First-principles data

| Formula | Space group | Theory | Density of electronic states at εF [per eV per atom] |
|---|---|---|---|
| Ba6BiSe2Br3 | C2/m | r2SCAN+rVV10 | 0.37 |
| Ti6TaIn5 | Cmmm | r2SCAN | 0.52 |
| Ba4Ga3Sn | Pmm2 | r2SCAN | 0.61 |
| Ni2Pd5Pt2 | C2/m | r2SCAN | 1.05 |
| τ-phase Tm2Ni21B6 | - | r2SCAN | 0.51 |
| Hf5Ru6In | Immm | r2SCAN | 0.22 |
| ScZrCu3 | C2/m | r2SCAN | 0.46 |
| YPt6Al | P4/mmm | r2SCAN | 0.68 |
| Tb4RhCd | F-43m | r2SCAN | 0.70 |
| Nb4CrRu3 | P4/mmm | r2SCAN | 0.81 |
| La2Rh2Au3 | C2/m | r2SCAN | 0.43 |
| MgCoB4 | Pbam | r2SCAN | 0.12 |
| ScCuGe | P-62m | r2SCAN | 0.15 |
| V2Pd8Ge | Immm | r2SCAN | 0.67 |
| YMg3Rh8 | R3m | r2SCAN | 0.77 |
| ordered Zr3In0.75Ga0.25 | P4/mmm | r2SCAN | 0.70 |
| Sr2Ag7In12 | P-6 | r2SCAN | 0.37 |
| EuNi9Ge4 | I4/mcm | r2SCAN | 0.83 |
| Ag4MgF7 | C2/m | r2SCAN | 0.37 |
| NiAuIn2 | Imm2 | r2SCAN | 0.42 |
| NdYbSe3 | Cmcm | r2SCAN+rVV10 | 0.31 |
| ordered HgSe0.5S0.5 | P3m1 | r2SCAN+rVV10 | 0.008 |
| Y2MgCu3Ge4 | P-4m2 | r2SCAN | 0.25 |
| Ba6Pb2NF | Fm-3m | r2SCAN+rVV10 | 0.021 |